CaBa2SeO6 (Fm-3m, No. 225)
functional: r²SCAN
unit-cell volume (Z = 4): 552.0 Å³

SnCuPd (I4mm, No. 107)
functional: r²SCAN
unit-cell volume (6 atoms): 96.42 Å³

GaLi2BTe4 (I-4, No. 82)
functional: GGA-PBEsol
unit-cell volume (Z = 2): 418.0 Å³

W9Al (P4/m)
functional: r²SCAN
unit-cell volume (10 atoms): 157.8 Å³

FeNi3 (R-3m, No. 166)
functional: CHGNet 0.3.0 (machine-learned potential)
unit-cell volume (hexagonal axes): 129.6 Å³
number of atoms in the cell: 12

RhLaSb (Pnma, No. 62)
functional: r²SCAN
unit-cell volume (12 atoms): 282.0 Å³

Ba4Te3Se (Pm-3m, No. 221)
functional: r²SCAN
unit-cell volume (8 atoms): 338.8 Å³

Be2HgZnTeSe3 (Cm)
functional: MACE-MPA-0+D3(BJ) (machine-learned potential)
unit-cell volume: 719.5 Å³
number of atoms in the cell: 32

Zn3SeTe2 (C222, No. 21)
functional: LC-ωPBE
unit-cell volume: 275.7 Å³
number of atoms in the cell: 12

Cu3Al (P63/mmc)
functional: r²SCAN
unit-cell volume (Z = 2): 96.50 Å³

BiAu4Na2Rb6Sb3 (Cm, No. 8)
functional: HSE
unit-cell volume: 1151 Å³
number of formula units Z: 2
volume per atom: 35.96 Å³

LiCsSO4 (Pnma, No. 62)
functional: GGA-PBEsol
unit-cell volume: 451.6 Å³
number of formula units Z: 4

rock-salt NaCl (Fm-3m)
functional: MS2
unit-cell volume (Z = 4): 175.1 Å³
volume per atom: 21.89 Å³

Ca2Co4B4ON (Cmmm)
functional: BEEF-vdW
unit-cell volume (Z = 2): 253.1 Å³
volume per atom: 10.55 Å³

AgPt4La (P-6m2, No. 187)
functional: PET-MAD-S 1.6 (machine-learned potential)
unit-cell volume: 113.8 Å³
number of atoms in the cell: 6
volume per atom: 18.97 Å³

Y2AuAl (Amm2)
functional: r²SCAN
unit-cell volume: 194.7 Å³
number of atoms in the cell: 8
volume per atom: 24.34 Å³

AuTe2S (Cm, No. 8)
functional: GGA-PBEsol
unit-cell volume (8 atoms): 199.2 Å³

Pd2CuSn2 (P-3m1)
functional: GGA-PBEsol
unit-cell volume: 90.53 Å³
number of formula units Z: 1

Bi4MgP8O28 (P1, No. 1)
functional: r²SCAN
unit-cell volume: 588.8 Å³
number of formula units Z: 1
volume per atom: 14.36 Å³

Ga7Co2Sc3 (P2/m, No. 10)
functional: r²SCAN
unit-cell volume: 199.1 Å³
number of formula units Z: 1

Ag2LiMg4 (R-3m, No. 166)
functional: r²SCAN
unit-cell volume (hexagonal axes): 420.8 Å³
number of formula units Z: 3

B3PAsSb (P3m1, No. 156)
functional: PBE+D3
unit-cell volume (6 atoms): 87.09 Å³
volume per atom: 14.51 Å³

TiPmSbO6 (P312, No. 149)
functional: r²SCAN
unit-cell volume (9 atoms): 117.9 Å³

AlGaIn2O6 (Cm, No. 8)
functional: MACE-MPA-0+D3(BJ) (machine-learned potential)
unit-cell volume: 235.7 Å³
number of atoms in the cell: 20